DFT results

compound  space group  method  remark  result
SnSiO3  P2/c  r2SCAN meta-GGA  -  mean on-site force constant Φii of Sn 155 N/m; mean on-site force constant Φii of Si 721 N/m; mean on-site force constant Φii of O 306 N/m
Zn3Ag2Ni  P4/mmm  PBEsol+DMFT  -  maximum dynamically screened moment of a d shell in the paramagnetic state 0.073 Bohr magnetons; instantaneous d-shell moment (maximum over sites) 0.887 Bohr magnetons; quasiparticle mass enhancement 1.138
MnRbP  P4/nmm  r2SCAN+rVV10  without LO-TO splitting  highest-frequency Γ mode without LO–TO splitting 291 cm-1
BaMo2O7  Cc  r2SCAN meta-GGA  -  crystal density 5.05 g cm⁻³; energy relative to competing phases 21 meV atom⁻¹; cohesive energy of the solid 5.78 eV per atom